Simulation summary

At the DFT (PBE) level, Cs<sub>4</sub>S (P6<sub>3</sub>/mmc, hexagonal) shows a magnetic moment per formula unit of 0.00 μB.